Calculated properties

Q: What does r2SCAN meta-GGA give for ordered MgSi0.75Ge0.25N2 in P1 (-1.2% uniaxial strain along [010])?
A: The E_strained − E_unstrained is 1.212 meV atom⁻¹ and the stress along the uniaxial loading direction (positive for tension) is -2.953 GPa.

Task: estimate the TPSS result for OPb in Imm2 (+0.8% biaxial strain in the (001) plane).
Answer: E_strained − E_unstrained 0.584 meV atom⁻¹ and average in-plane normal stress (+ tensile, − compressive) 0.569 GPa

Task: estimate the rev-vdW-DF2 result for RbLiSe in P4/nmm (-1.2% uniaxial strain along [100]).
Answer: E_strained − E_unstrained 0.440 meV atom⁻¹ and stress along the uniaxial loading direction (positive for tension) -0.467 GPa

Q: What does GGA-PBEsol give for monoclinic NiP2 in C2/c (+3% biaxial strain in the (010) plane)?
A: The E_strained − E_unstrained is 20.09 meV atom⁻¹ and the average in-plane normal stress (+ tensile, − compressive) is 7.271 GPa.

Q: What does TM give for B-Ta2O5 in C2/c (+0.75% uniaxial strain along [100])?
A: The E_strained − E_unstrained is 0.459 meV atom⁻¹ and the stress along the uniaxial loading direction (positive for tension) is 1.838 GPa.

Q: What does EAM (force field) give for Co4Ni in Immm (+2% biaxial strain in the (100) plane, other dimensions held)?
A: The E_strained − E_unstrained is 14.41 meV atom⁻¹ and the average in-plane normal stress (+ tensile, − compressive) is 9.783 GPa.

Q: What does PET-MAD-S 1.6 (machine-learned potential) give for Al4Pt2TiW in Pmm2 (-1% biaxial strain in the (001) plane)?
A: The E_strained − E_unstrained is 2.636 meV atom⁻¹ and the average in-plane normal stress (+ tensile, − compressive) is -2.827 GPa.

Q: What does LDA+SOC give for Mg3STe2 in P-3m1 (+2% biaxial strain in the (10-10) plane)?
A: The E_strained − E_unstrained is 6.173 meV atom⁻¹ and the average in-plane normal stress (+ tensile, − compressive) is 2.159 GPa.

Task: estimate the GGA-PBEsol result for L12 NbRu3 in Pm-3m (+2.4% uniaxial strain along [110]) (remark: doubtful).
Answer: E_strained − E_unstrained 7.661 meV atom⁻¹

Q: What does MEAM (force field) give for Co9Cu5 in Amm2 (+2.4% biaxial strain in the (001) plane)?
A: The E_strained − E_unstrained is 8.862 meV atom⁻¹ and the average in-plane normal stress (+ tensile, − compressive) is 5.349 GPa.

Task: estimate the r2SCAN meta-GGA result for Cl6Rb2S in Fm-3m (+1% uniaxial strain along [111], other dimensions held).
Answer: E_strained − E_unstrained 0.238 meV atom⁻¹ and stress along the uniaxial loading direction (positive for tension) 0.277 GPa

Task: estimate the PBEsol+D3 result for AgBiF4 in I4_1/amd (+2.4% biaxial strain in the (001) plane).
Answer: E_strained − E_unstrained 6.612 meV atom⁻¹ and average in-plane normal stress (+ tensile, − compressive) 2.825 GPa

Task: estimate the PET-OMat-S (machine-learned potential) result for TaCo4Cu in F-43m (+4.5% biaxial strain in the (001) plane, other dimensions held).
Answer: E_strained − E_unstrained 54.69 meV atom⁻¹ and average in-plane normal stress (+ tensile, − compressive) 14.56 GPa

Task: estimate the r2SCAN meta-GGA result for F4LuS4Sc3 in I4mm (+0.75% biaxial strain in the (110) plane).
Answer: E_strained − E_unstrained 0.971 meV atom⁻¹ and average in-plane normal stress (+ tensile, − compressive) 1.429 GPa

Task: estimate the PET-OMat-S (machine-learned potential) result for AlO4ScZn in R3m (-1.2% uniaxial strain along [0001]).
Answer: E_strained − E_unstrained 1.041 meV atom⁻¹ and stress along the uniaxial loading direction (positive for tension) -2.511 GPa

Task: estimate the MACE-MPA-0 (machine-learned potential) result for Ba2HfSe4 in P21/m (+3.38% shear strain between [100] and [010]).
Answer: E_strained − E_unstrained -0.471 meV atom⁻¹ and shearing stress -0.078 GPa

Task: estimate the PET-OMat-S (machine-learned potential) result for CdPb4S3Se2 in I4/mmm (-1.2% uniaxial strain along [001]).
Answer: E_strained − E_unstrained 1.278 meV atom⁻¹ and stress along the uniaxial loading direction (positive for tension) -1.277 GPa

Q: What does CHGNet 0.3.0+D3(BJ) (machine-learned potential) give for ordered Hf0.2Zr0.8S0.6Se1.4 in P3m1 (+3% uniaxial strain along [11-20])?
A: The E_strained − E_unstrained is 2.466 meV atom⁻¹ and the stress along the uniaxial loading direction (positive for tension) is 1.078 GPa.

Q: What does vdW-DF3-opt2 give for 1T-PtS2 in P-3m1 (+2.25% shear strain between [1-100] and [0001]) (remark: doubtful: it relaxed to a cell whose proportions differ from the given one's by over 8%)?
A: The E_strained − E_unstrained is 1.112 meV atom⁻¹ and the shearing stress is 0.872 GPa.

Q: What does PET-OMat-S (machine-learned potential) give for AlB3N4 in P-4m2 (-1.5% uniaxial strain along [110])?
A: The E_strained − E_unstrained is 2.443 meV atom⁻¹ and the stress along the uniaxial loading direction (positive for tension) is -7.125 GPa.

Q: What does SevenNet-l3i5 (machine-learned potential) give for GaPPt5 in P4/mmm (-1.5% uniaxial strain along [110])?
A: The E_strained − E_unstrained is 2.160 meV atom⁻¹ and the stress along the uniaxial loading direction (positive for tension) is -3.084 GPa.

Q: What does GGA-PBEsol give for perovskite F3KZn (+3% biaxial strain in the (001) plane, other dimensions held)?
A: The E_strained − E_unstrained is 10.87 meV atom⁻¹ and the average in-plane normal stress (+ tensile, − compressive) is 4.719 GPa.

Q: What does SevenNet-l3i5 (machine-learned potential) give for Cu2MgS4Si in Pmn2_1 (-1% biaxial strain in the (001) plane)?
A: The E_strained − E_unstrained is 1.476 meV atom⁻¹ and the average in-plane normal stress (+ tensile, − compressive) is -1.255 GPa.

Q: What does r²SCAN+rVV10 give for BN in Fmm2 (+6.75% shear strain between [001] and [100])?
A: The E_strained − E_unstrained is 45.84 meV atom⁻¹ and the shearing stress is 24.40 GPa.

Task: estimate the PET-OMAD-S (machine-learned potential) result for Sr4Pd8Bi3Sb in Fmm2 (-3% biaxial strain in the (010) plane).
Answer: E_strained − E_unstrained 13.65 meV atom⁻¹ and average in-plane normal stress (+ tensile, − compressive) -3.104 GPa

Q: What does SevenNet-0 (machine-learned potential) give for MoO8WZr in Cm (-1.5% uniaxial strain along [010])?
A: The E_strained − E_unstrained is 0.830 meV atom⁻¹ and the stress along the uniaxial loading direction (positive for tension) is -0.969 GPa.

Q: What does GGA-PBEsol give for Sb2InSn in P4/mmm (-3% biaxial strain in the (001) plane, other dimensions held) (remark: doubtful)?
A: The E_strained − E_unstrained is 28.79 meV atom⁻¹.

Q: What does MACE-MPA-0+D3(BJ) (machine-learned potential) give for ordered Zn0.5Hg0.5S0.5Se0.5 in P3m1 (-1.5% biaxial strain in the (10-10) plane)?
A: The E_strained − E_unstrained is 3.204 meV atom⁻¹ and the average in-plane normal stress (+ tensile, − compressive) is -1.403 GPa.

Task: estimate the r²SCAN+rVV10 result for InVO4 in Cmcm (+0.75% shear strain between [010] and [001]).
Answer: E_strained − E_unstrained 0.115 meV atom⁻¹ and shearing stress 0.369 GPa

Q: What does MACE-MPA-0 (machine-learned potential) give for TeZr2 in Cmcm (+3% biaxial strain in the (010) plane, other dimensions held)?
A: The E_strained − E_unstrained is 25.91 meV atom⁻¹ and the average in-plane normal stress (+ tensile, − compressive) is 5.765 GPa.

Task: estimate the r2SCAN meta-GGA result for ordered KZr0.5Ti0.5O3 in Cm (+1.6% uniaxial strain along [100]).
Answer: E_strained − E_unstrained 1.100 meV atom⁻¹ and stress along the uniaxial loading direction (positive for tension) 1.639 GPa

Task: estimate the r²SCAN+D3(BJ) result for H11Na2O8P in Pmn2_1 (-1.5% uniaxial strain along [100]).
Answer: E_strained − E_unstrained 0.282 meV atom⁻¹ and stress along the uniaxial loading direction (positive for tension) -0.653 GPa